Simulation summary

Crystal & Symmetry & Functional & Remark & Result \\
\hline
Ba$_2$PdAg & #38 & r2SCAN & - & cell volume V 267.3 Å³; number of atoms in the cell 8; volume per atom 33.41 Å³ \\
Ti$_2$AsS$_2$ & #12 & rVV10 & - & cell volume (10 atoms) 191.6 Å³; volume per atom 19.16 Å³ \\
RbMoRuAs$_2$ & #119 & MACE-MPA-0 (machine-learned potential) & - & unit cell volume (10 atoms) 237.5 Å³ \\
ZrTi6N7 & C2/m & r2SCAN & - & cell volume V 277.9 Å³; number of formula units Z 2 \\
Ru5Ge & P2/m & PBEsol & - & cell volume (6 atoms) 81.57 Å³ \\
AuZnAs & #186 & WC & - & unit-cell volume 121.1 Å³; number of atoms in the cell 6 \\
Ti$_4$ON$_3$ & #166 & r2SCAN & - & unit cell volume (hexagonal axes) 229.9 Å³; number of atoms in the cell 24 \\
WFe$_2$B$_3$ & #63 & r2SCAN & - & volume of the conventional unit cell (24 atoms) 217.4 Å³ \\
C$_8$H$_{19}$NO$_8$ & #2 & r²SCAN+rVV10 & - & conventional cell volume (72 atoms) 551.5 Å³; volume per atom 7.660 Å³ \\
Ta2Si3C3Sn2 & R3m & rev-vdW-DF2 & - & cell volume (hexagonal axes, Z = 3) 459.7 Å³; volume per atom 15.32 Å³ \\
Cs2HfF4Br2 & C2/m & PET-MAD-S 1.6 (machine-learned potential) & doubtful: it relaxed to a cell whose proportions differ from the given one's by over 8% & conventional cell volume (Z = 2) 490.5 Å³ \\
Al$_3$NP$_2$ & #186 & r2SCAN & - & cell volume (12 atoms) 202.4 Å³ \\
Pd$_2$TaAl & #123 & r2SCAN & - & unit-cell volume (4 atoms) 60.24 Å³ \\
chalcopyrite magnesium silicon phosphide & - & r²SCAN+rVV10 & - & conventional cell volume (Z = 4) 331.7 Å³; volume per atom 20.73 Å³ \\
WV$_3$C$_2$N$_2$ & #187 & PBEsol & - & unit cell volume (8 atoms) 73.83 Å³ \\
Sn$_5$S$_2$Se$_3$ & #166 & r2SCAN & - & unit cell volume (hexagonal axes) 783.0 Å³; number of formula units Z 3; volume per atom 26.10 Å³ \\